First-principles data

[DFT (r2SCAN)] Bi4GeTe7 (space group P-3m1) (remark: the doped crystal may be unstable): r2SCAN λ_ep at 0.05 e⁻/atom doping = 0.62, logarithmic average phonon frequency ω_log at a doping of 0.05 electrons per atom in r2SCAN = 6.7 meV, superconducting T_c from an anisotropic r2SCAN calculation with 0.05 extra electrons/atom = 2.2 K, superconducting critical temperature T_c with 0.05 added electrons per atom in r2SCAN = 1.8 K